Calculated properties

compound & symmetry & theory & result \\
\hline
Co3SbSe2Te3 & P2_1 & r2SCAN meta-GGA & volume of the unit cell (18 atoms) 363.6 Å³; volume per atom 20.20 Å³ \\
CaTcO3 & Pnma & r2SCAN meta-GGA & cell volume V (20 atoms) 231.8 Å³; volume per atom 11.59 Å³ \\